1. AuAg2 (space group Immm, No. 71): EAM (force field) conventional cell volume 100.6 Å³, number of formula units Z 2, volume per atom 16.77 Å³
2. LuCu4Al8 (space group I4/mmm, No. 139): rev-vdW-DF2 conventional cell volume 395.2 Å³, number of atoms in the cell 26, volume per atom 15.20 Å³
3. VSe2 (space group R3m, No. 160): rev-vdW-DF2 conventional cell volume (hexagonal axes, 18 atoms) 352.9 Å³
4. NbMoWReSe8 (space group Pmm2): GFN1-xTB (tight binding) conventional cell volume (Z = 1) 220.4 Å³, volume per atom 18.37 Å³
5. Ca4La4IrRu (space group I4/mmm, No. 139): PET-OMAD-S (machine-learned potential) conventional cell volume 703.1 Å³, number of atoms in the cell 20
6. MgCdZnSe3 (space group P63mc, No. 186): LDA conventional cell volume 297.7 Å³, number of atoms in the cell 12
7. Co5SbO12 (space group C2/m, No. 12): PBE+D3(BJ) conventional cell volume (36 atoms) 380.9 Å³
8. HfRuRhGa (space group F-43m): PET-OMat-S (machine-learned potential) conventional cell volume 247.0 Å³, number of formula units Z 4